Computed values

Formula, Space group, Method, Result
LaAgOSe, "P4/nmm, No. 129", MACE-MPA-0 (machine-learned potential), conventional cell volume 161.1 Å³; number of formula units Z 2; volume per atom 20.13 Å³
Sr2LuBiO6, Fm-3m, HSE06, cell volume V (40 atoms) 596.5 Å³; volume per atom 14.91 Å³